First-principles data

crystal & symmetry & theory & result \\
\hline
monoclinic BaMgB2O5 & C2, monoclinic & r2SCAN & Ba-site Vzz -8.39 ×10²¹ V/m²; asymmetry parameter of the electric field gradient at Ba 0.39; Ba NQCC (absolute value) 47.9 MHz; Ba NQR frequency ν_NQR (highest line) 24.5 MHz; Mg-site Vzz 3.84 ×10²¹ V/m²; asymmetry parameter of the electric field gradient at Mg 0.09 \\
tetragonal ZrPt6Cd & P4/mmm, tetragonal & r2SCAN & Zr-site Vzz -0.96 ×10²¹ V/m²; asymmetry parameter of the electric field gradient at Zr 0.00; Zr NQCC (absolute value) 4.10 MHz; Zr NQR frequency ν_NQR (highest line) 1.23 MHz; Cd-site Vzz 2.19 ×10²¹ V/m²; asymmetry parameter of the electric field gradient at Cd 0.00 \\
NaTlHgF6 & P42nm & r2SCAN & Na-site Vzz 0.66 ×10²¹ V/m²; asymmetry parameter of the electric field gradient at Na 0.39; Na NQCC (absolute value) 1.67 MHz; Na NQR frequency ν_NQR (highest line) 0.854 MHz; Tl-site Vzz 13.8 ×10²¹ V/m²; asymmetry parameter of the electric field gradient at Tl 0.51 \\
orthorhombic LaPdAu2 & Cmcm, orthorhombic & r2SCAN & La-site Vzz 5.23 ×10²¹ V/m²; La NQCC (absolute value) 26.1 MHz; La NQR frequency ν_NQR (highest line) 5.56 MHz; Pd-site Vzz 11.2 ×10²¹ V/m²; asymmetry parameter of the electric field gradient at Pd 0.42 \\
tetragonal Rh2CuSn & P4/mmm, tetragonal & r2SCAN & Rh-site Vzz -6.25 ×10²¹ V/m²; asymmetry parameter of the electric field gradient at Rh 0.47; Cu-site Vzz -2.09 ×10²¹ V/m²; asymmetry parameter of the electric field gradient at Cu 0.00; Cu NQCC (absolute value) 11.1 MHz; Cu NQR frequency ν_NQR (highest line) 5.55 MHz \\
monoclinic La4Bi2PTe & P2/m, monoclinic & r2SCAN+rVV10 & P-site Vzz -0.51 ×10²¹ V/m²; asymmetry parameter of the electric field gradient at P 0.23; Te-site Vzz -3.03 ×10²¹ V/m²; asymmetry parameter of the electric field gradient at Te 0.03 \\
rhombohedral Sc4Ru2ZnGa & R-3m, rhombohedral & r2SCAN & Ru-site Vzz -0.06 ×10²¹ V/m²; asymmetry parameter of the electric field gradient at Ru 0.00; Ru NQCC (absolute value) 0.633 MHz; Ru NQR frequency ν_NQR (highest line) 0.190 MHz; Zn-site Vzz 0.01 ×10²¹ V/m²; Ga-site Vzz -0.03 ×10²¹ V/m² \\
rhombohedral LiGdS2 & R-3m, rhombohedral & r2SCAN & Li-site Vzz 0.026 ×10²¹ V/m²; asymmetry parameter of the electric field gradient at Li 0.00; Li NQCC (absolute value) 0.025 MHz; Li NQR frequency ν_NQR (highest line) 0.013 MHz; Gd-site Vzz 2.73 ×10²¹ V/m²; asymmetry parameter of the electric field gradient at Gd 0.02 \\